First-principles data

DFT (r2SCAN) gives Fe2Pr2O3Te2 in I4/mmm (remark: 4f moments left out) a magnetic moment of 0.00 μB/atom. DFT (r2SCAN) predicts that GaCoMn2 in Imm2 has a states at the Fermi level per eV per atom of its element (Mn 3d) of 0.28, a states at the Fermi level per eV per atom of its element (Co 3d) of 0.26, a states at the Fermi level per eV per atom of its element (Ga 4s) of 0.018 and a states at the Fermi level per eV per atom of its element (Ga 4p) of 0.16. r²SCAN+U and PBEsol+U gives Sr2La2CoW2O12 in R-3m (remark: has imaginary modes) an electronic permittivity of 5.16, a refractive index of 2.27, a birefringence of 0.125, a reflectance below the gap of 0.151, an electronic polarisability of 33.5 Å³ per formula unit and a highest polar longitudinal frequency of 869 cm-1. r²SCAN+rVV10 and r²SCAN gives CdMgSe2 in P-4m2 a strongest infrared line of 280 cm-1, a strongest infrared line's intensity of 370 km/mol, a total infrared intensity of 865 km/mol and a highest polar longitudinal frequency of 323 cm-1. SevenNet-0 (machine-learned potential) gives FeRu3Al4 in P4/mmm (remark: without LO-TO splitting) a highest zone-center phonon of 363 cm-1. SOGGA gives CaSr2Te3 in P-3m1 an elastic constant C13 of 27.43 GPa, an elastic constant C33 of 58.52 GPa, an elastic constant C44 of 31.87 GPa, a Poisson's ratio (Hill average) of 0.248, a longitudinal speed of sound in a polycrystal of 3.750 km/s and a transverse speed of sound in a polycrystal of 2.171 km/s. r²SCAN+U gives PdCu2O4 in C2/m a Neel temperature of 45 K, a mean field temperature of 69 K, a Curie Weiss temperature of -8.0 K, a magnon bandwidth of 49 meV, a fastest magnon speed of 12 km/s and a slowest magnon speed of 4.7 km/s. r²SCAN+rVV10 shifted to the HSE06 gap gives C15H14F2N2O in P21212 a refractive index at 589 nm (along a) of 1.75, a refractive index at 589 nm (along b) of 1.75 and a refractive index at 589 nm (along c) of 1.70. DFT (r2SCAN) predicts that CoMo2TiP4 in P-3m1 has a unscreened plasma energy of free electrons of 3.73 eV, a least unscreened plasma energy over polarisations of 3.64 eV, a lowest plasmon of 21.48 eV, a sunlight absorbed by an opaque piece of 48 %, a daylight through a 10 nm film of 22 % and a width of hyperbolic range of 0.00 eV. r²SCAN+rVV10 gives C24H42As2Cl2Pt in P-1 a calculated least direct gap with spin-orbit coupling of 2.73 eV. DFT (r2SCAN) predicts that a disordered solid solution of BxAl1−xAs (x = 0.923) in F-43m has a formation energy of -0.08 eV/atom. DFT (r2SCAN) gives PdTi2ZrN in P4/mmm a mean Bader basin volume (Zr) of 13.6 Å³, a mean Bader basin volume (Ti) of 11.0 Å³, a mean Bader basin volume (Pd) of 27.4 Å³ and a mean Bader basin volume (N) of 11.6 Å³. r²SCAN+rVV10 predicts that V2Pd3S8 in P-3m1 (at 600 K) has a median free path (heat carriers) of 21 nm, a median speed (heat carriers) of 1.6 km/s and a median lifetime (heat carriers) of 11 ps. r²SCAN with HSE06 band edges gives Zr replacing La (Zr_La) in Y7LaO12 in C2/c (in the growth that favours it most) (remark: further charges may be stable) a formation energy with Fermi level in mid gap of -1.34 eV. DFT (LDA) predicts that Pb2ScLiO6 in R3 (remark: doubtful: it includes the strain energy of another functional's geometry) has a formation energy of -1.99 eV/atom. HSE06 + SOC predicts that AlxGa1−xAs (x = 0.8125)/AlAs1−xPx (x = 0.5625), (110) orientation, at the in-plane lattice constant of GaAs has an electron barrier from the first layer into the second of -0.276 eV, a hole barrier from the first layer into the second of 0.304 eV, a calculated first layer's gap of 1.961 eV and a calculated second layer's gap of 1.989 eV.